Simulation summary

* ordered Mg0.5Hg0.5Te [R3m]: a calculation of effective masses (r2SCAN on HSE06's structure, without spin-orbit coupling) direction-averaged hole mass 0.56 m₀, smallest principal effective mass of holes 0.40 m₀, highest hole effective mass in any crystal direction 2.40 m₀, m*_DOS,h 1.30 m₀, energy separation between the highest and second-highest valence bands at the VBM k-point 0.00 eV, smallest energy separation to the next band among states near the valence band maximum 0.00 eV
* β-NaFeO2-type CdGeN2: r2SCAN, without spin-orbit coupling, averaged at 300 K, over all directions direction-averaged hole mass 1.50 m₀
* KScS2 [R-3m]: r2SCAN+rVV10, without spin-orbit coupling, averaged at 300 K, over all directions direction-averaged hole mass 0.73 m₀
* wolframite-type InNbO4: r2SCAN, averaged at 300 K, over all directions direction-averaged hole mass 2.66 m₀